At the PBEsol+DMFT at 600 K level, grattarolaite (Fe3O3(PO4)) (R3m) shows a proportion of the DMFT states at the poorer bandgap edge belonging to one kind of magnetic ion of 43 %.